Simulation summary

Q: What does DFT (PBEsol) give for ScPdCuSn in F4̄3m, No. 216?
A: The unit-cell volume is 264.6 Å³ and the number of atoms in the cell is 16.

Q: What does r2SCAN+rVV10 give for Tl₂CdGeS₄ in I4̄2m, No. 121?
A: The cell volume is 390.7 Å³ and the number of atoms in the cell is 16.

Task: estimate the DFT-LDA result for chalcopyrite magnesium silicon arsenide.
Answer: unit cell volume 364.8 Å³ and number of formula units Z 4

Q: What does vdW-DF2 give for BaRhO₃ (barium rhodate) in P6₃/mmc, No. 194?
A: The unit-cell volume (Z = 2) is 158.4 Å³ and the volume per atom is 15.84 Å³.